| crystal | space group | system | functional | remark | result |
|---|---|---|---|---|---|
| hexagonal Rb3Sb | P63/mmc | electrons | HSE06 + SOC | - | peak τ-scaled power factor σS²/τ at room temperature 1.6 ×10¹⁰ W/(m K² s); peak τ-scaled power factor σS²/τ at 600 K 4.3 ×10¹⁰ W/(m K² s); peak τ-scaled power factor σS²/τ at 900 K 8.0 ×10¹⁰ W/(m K² s) |
| Ag2HgSiS4 | Pmn21 | holes | HSE06 + SOC | - | maximum S²σ/τ at room temperature for abs(S) ≥ 100 μV/K 4.8 ×10¹⁰ W/(m K² s) |
| kyawthuite (BiSbO4) | C2/c | holes | r2SCAN + SOC | - | peak τ-scaled power factor σS²/τ at room temperature 10 ×10¹⁰ W/(m K² s); peak τ-scaled power factor σS²/τ at 600 K 24 ×10¹⁰ W/(m K² s); peak τ-scaled power factor σS²/τ at 900 K 31 ×10¹⁰ W/(m K² s) |
| ordered LiTa0.75Nb0.25O3 | R3 | electron transport | HSE06 + SOC | - | peak τ-scaled power factor σS²/τ at room temperature 23 ×10¹⁰ W/(m K² s); peak τ-scaled power factor σS²/τ at 600 K 35 ×10¹⁰ W/(m K² s); peak τ-scaled power factor σS²/τ at 900 K 36 ×10¹⁰ W/(m K² s) |
| swedenborgite NaBe4SbO7 | - | holes | r2SCAN + SOC | - | peak τ-scaled power factor σS²/τ at room temperature 18 ×10¹⁰ W/(m K² s) |
| Sr2Bi2O2Se3 | C2/m | holes | r2SCAN + SOC | The undoped crystal's own electrons and holes change the coefficient by 10 μV/K or more up to 10¹⁸ per cm³ at 900 K, and the second set's often at heavier doping and lower temperature too. Those values hang on the gap, and on giving electrons and holes the same relaxation time. r2SCAN usually makes a gap too narrow. HSE06 gives these bands a gap of 1.24 eV | peak τ-scaled power factor σS²/τ at room temperature 8.6 ×10¹⁰ W/(m K² s); peak τ-scaled power factor σS²/τ at 600 K 26 ×10¹⁰ W/(m K² s); peak τ-scaled power factor σS²/τ at 900 K 44 ×10¹⁰ W/(m K² s) |
| CuScSeS | C2/m | holes | r2SCAN + SOC | The undoped crystal's own electrons and holes change the coefficient by 10 μV/K or more up to 10¹⁸ per cm³ at 900 K, and the second set's often at heavier doping and lower temperature too. Those values hang on the gap, and on giving electrons and holes the same relaxation time. r2SCAN usually makes a gap too narrow. HSE06 gives these bands a gap of 1.63 eV | peak τ-scaled power factor σS²/τ at room temperature 11 ×10¹⁰ W/(m K² s); peak τ-scaled power factor σS²/τ at 600 K 33 ×10¹⁰ W/(m K² s); peak τ-scaled power factor σS²/τ at 900 K 56 ×10¹⁰ W/(m K² s) |
| CaLaAl3O7 | P21 | electrons | r2SCAN + SOC | - | peak τ-scaled power factor σS²/τ at room temperature 3.0 ×10¹⁰ W/(m K² s); peak τ-scaled power factor σS²/τ at 600 K 7.5 ×10¹⁰ W/(m K² s); peak τ-scaled power factor σS²/τ at 900 K 11 ×10¹⁰ W/(m K² s) |
| zincblende aluminium phosphide | F-43m | electron transport | HSE06 + SOC | - | peak τ-scaled power factor σS²/τ at room temperature 8.1 ×10¹⁰ W/(m K² s); peak τ-scaled power factor σS²/τ at 600 K 22 ×10¹⁰ W/(m K² s); peak τ-scaled power factor σS²/τ at 900 K 42 ×10¹⁰ W/(m K² s) |
| SrAg2Ge2 | I4/mmm | holes | r2SCAN + SOC | The undoped crystal's own electrons and holes change the coefficient by 10 μV/K or more up to 10²⁰ per cm³ at 300 K, up to 10²¹ at 600 K and up to 10²¹ at 900 K, and the second set's often at heavier doping and lower temperature too. Those values hang on the overlap, and on giving electrons and holes the same relaxation time. r2SCAN can close a real gap | peak τ-scaled power factor σS²/τ at room temperature 0.23 ×10¹⁰ W/(m K² s); peak τ-scaled power factor σS²/τ at 600 K 0.79 ×10¹⁰ W/(m K² s); peak τ-scaled power factor σS²/τ at 900 K 1.5 ×10¹⁰ W/(m K² s) |
| Ag4(SO4)Te | P213 | electrons | HSE06 + SOC | - | peak τ-scaled power factor σS²/τ at room temperature 2.3 ×10¹⁰ W/(m K² s); peak τ-scaled power factor σS²/τ at 600 K 6.3 ×10¹⁰ W/(m K² s); peak τ-scaled power factor σS²/τ at 900 K 11 ×10¹⁰ W/(m K² s) |
| defect spinel Zn2Ti3O8 | - | holes | HSE06 + SOC | - | peak τ-scaled power factor σS²/τ at room temperature 13 ×10¹⁰ W/(m K² s) |
| HgCd2SeS2 | Cmc21 | holes | r2SCAN + SOC | The undoped crystal's own electrons and holes change the coefficient by 10 μV/K or more up to 10¹⁸ per cm³ at 900 K, and the second set's often at heavier doping and lower temperature too. Those values hang on the gap, and on giving electrons and holes the same relaxation time. r2SCAN usually makes a gap too narrow. HSE06 gives these bands a gap of 1.34 eV | maximum S²σ/τ at room temperature for abs(S) ≥ 100 μV/K 7.3 ×10¹⁰ W/(m K² s) |
| indium monosulfide | R3m | electron transport | r2SCAN + SOC | - | peak τ-scaled power factor σS²/τ at room temperature 1.7 ×10¹⁰ W/(m K² s); peak τ-scaled power factor σS²/τ at 600 K 9.9 ×10¹⁰ W/(m K² s); peak τ-scaled power factor σS²/τ at 900 K 26 ×10¹⁰ W/(m K² s) |
| α-PbO | P4/nmm | holes | r2SCAN + SOC | - | peak τ-scaled power factor σS²/τ at room temperature 9.9 ×10¹⁰ W/(m K² s); peak τ-scaled power factor σS²/τ at 600 K 23 ×10¹⁰ W/(m K² s); peak τ-scaled power factor σS²/τ at 900 K 37 ×10¹⁰ W/(m K² s) |
| ZnAu2(CN)8·8H2O | P-1 | electrons | HSE06 + SOC | - | peak τ-scaled power factor σS²/τ at room temperature 8.8 ×10¹⁰ W/(m K² s); peak τ-scaled power factor σS²/τ at 600 K 13 ×10¹⁰ W/(m K² s); peak τ-scaled power factor σS²/τ at 900 K 13 ×10¹⁰ W/(m K² s) |